{"compound": "monoclinic NiS4", "space_group": "P2/m, No. 10", "method": "HSE06+D3", "unit cell volume (5 atoms) [Å³]": 83.85}
{"compound": "rhombohedral GaSSbSe2", "space_group": "R3m, No. 160", "method": "rVV10", "volume of the unit cell (hexagonal axes) [Å³]": 402.0, "number of formula units Z": 3}
{"compound": "B2NP", "space_group": "P-6m2", "method": "rev-vdW-DF2", "unit-cell volume [Å³]": 49.45, "number of formula units Z": 1}
{"compound": "tetragonal HfPt12Sn3", "space_group": "P4/mmm, No. 123", "method": "r2SCAN meta-GGA", "unit cell volume [Å³]": 260.2, "number of atoms in the cell": 16}
{"compound": "InCuSb", "space_group": "F-43m", "method": "SevenNet-0 (machine-learned potential)", "unit-cell volume (Z = 4) [Å³]": 272.2}
{"compound": "cubic krypton (Kr)", "space_group": "Fm-3m, No. 225", "method": "HSE06+D3", "unit cell volume (4 atoms) [Å³]": 219.4}
{"compound": "monoclinic HMnO4Sr2", "space_group": "P21, No. 4", "method": "r2SCAN+rVV10", "volume of the unit cell (Z = 2) [Å³]": 195.8}
{"compound": "rhombohedral In2Ir2Mg3", "space_group": "R-3m, No. 166", "method": "r2SCAN meta-GGA", "conventional cell volume (hexagonal axes, 21 atoms) [Å³]": 392.9, "volume per atom [Å³]": 18.71}
{"compound": "cubic ordered Ba0.5Sr0.5TiO3", "space_group": "Fm-3m, No. 225", "method": "PET-OMAD-S (machine-learned potential)", "cell volume (40 atoms) [Å³]": 487.2}
{"compound": "monoclinic Al2HgLi2S5", "space_group": "C2, No. 5", "method": "r2SCAN meta-GGA", "volume of the conventional unit cell (Z = 4) [Å³]": 836.8}
{"compound": "CrB-type GeY", "space_group": "Cmcm, No. 63", "method": "DFT (PBEsol)", "cell volume V [Å³]": 176.1, "number of atoms in the cell": 8, "volume per atom [Å³]": 22.02}
{"compound": "Cu6TaNbS8", "space_group": "P-4m2", "method": "HSE06 hybrid DFT", "unit cell volume [Å³]": 345.4, "number of formula units Z": 1}
{"compound": "AuOCl", "space_group": "R-3", "method": "r2SCAN meta-GGA", "unit cell volume (hexagonal axes, Z = 18) [Å³]": 1049, "volume per atom [Å³]": 19.42}
{"compound": "tetragonal ordered Mg0.2Hg0.8Te", "space_group": "I-4m2, No. 119", "method": "DFT (PBEsol)", "volume of the unit cell (20 atoms) [Å³]": 687.2}
{"compound": "orthorhombic B4HfO8", "space_group": "Pnma, No. 62", "method": "HSE06 hybrid DFT", "cell volume (52 atoms) [Å³]": 425.9}
{"compound": "monoclinic Pt7Rh3", "space_group": "C2/m, No. 12", "method": "DFT (PBEsol)", "unit cell volume (Z = 2) [Å³]": 291.3, "volume per atom [Å³]": 14.57}
{"compound": "Cs2Hg2Cd4Te7", "space_group": "P42nm", "method": "HSE06 hybrid DFT", "unit cell volume (30 atoms) [Å³]": 1144}
{"compound": "hexagonal BaBiPd", "space_group": "P-6m2, No. 187", "method": "r2SCAN meta-GGA", "cell volume (3 atoms) [Å³]": 95.34}
{"compound": "rhombohedral BaCoF6", "space_group": "R-3m, No. 166", "method": "r2SCAN+U", "unit-cell volume (hexagonal axes) [Å³]": 325.2, "number of atoms in the cell": 24}
{"compound": "rhombohedral Ga3InP2Sb2", "space_group": "R3m, No. 160", "method": "HISS+SOC", "cell volume V (hexagonal axes) [Å³]": 608.1, "number of formula units Z": 3, "volume per atom [Å³]": 25.34}
{"compound": "chalcopyrite AgFeSe2", "method": "BLYP", "volume of the conventional unit cell (Z = 4) [Å³]": 412.8}
{"compound": "tetragonal Au2Ca2F2SeTe", "space_group": "P4mm, No. 99", "method": "r2SCAN+rVV10", "conventional cell volume [Å³]": 152.7, "number of formula units Z": 1}
{"compound": "monoclinic C3MoNbW", "space_group": "Pm, No. 6", "method": "r2SCAN meta-GGA", "cell volume [Å³]": 64.56, "number of formula units Z": 1}
{"compound": "TaNb2C3", "space_group": "Immm", "method": "DFT (PBE)", "unit cell volume (12 atoms) [Å³]": 135.2}
{"compound": "L10 CuNi", "space_group": "P4/mmm, No. 123", "method": "r2SCAN meta-GGA", "unit cell volume (2 atoms) [Å³]": 21.78}
{"compound": "orthorhombic CuIn4Sr", "space_group": "Cmcm, No. 63", "method": "r2SCAN meta-GGA", "unit-cell volume (24 atoms) [Å³]": 583.2}
{"compound": "Ta3WMo3", "space_group": "R3m", "method": "PET-OMat-S (machine-learned potential)", "unit cell volume (hexagonal axes, 21 atoms) [Å³]": 351.8, "volume per atom [Å³]": 16.75}
{"compound": "In3BSbAs3", "space_group": "R3m", "method": "r2SCAN meta-GGA", "unit cell volume (hexagonal axes) [Å³]": 623.4, "number of formula units Z": 3}
{"compound": "hexagonal Co6Ge4Si2Ti", "space_group": "P-6m2, No. 187", "method": "vdW-DF-cx", "cell volume V (Z = 1) [Å³]": 160.8}
{"compound": "tetragonal Be8Ge3NiP16Si4", "space_group": "I-4, No. 82", "method": "r2SCAN meta-GGA", "volume of the unit cell (Z = 2) [Å³]": 1079, "volume per atom [Å³]": 16.86}
{"compound": "Au2HgSiS2Se2", "space_group": "Fmm2", "method": "DFT (PBEsol)", "volume of the unit cell [Å³]": 747.6, "number of formula units Z": 4}
{"compound": "triclinic indium vanadate (InVO4)", "space_group": "P-1, No. 2", "method": "HSE06 hybrid DFT", "conventional cell volume [Å³]": 137.9, "number of formula units Z": 2}